Calculated properties

HSE06 gives Fe2Co (space group I4/mmm) (at 16 GPa) a lowest optical-branch frequency at the BZ center (negative for an imaginary mode) of 278.1 cm-1. r2SCAN+rVV10 predicts that the chromium dioxide (101)/SrAu2O4(110) interface (remark: this method failed a lab check: work of separation) has an interface separation energy of 1.91 J/m^2. r2SCAN predicts that Ba6Au3O (space group Cmc21) has an incompressibility of 23 GPa. r2SCAN predicts that Ca3SrBa4 (space group Pmn21) has a logarithmic volume derivative of the magnetic moment of -0.14 and a B of 11.1 GPa.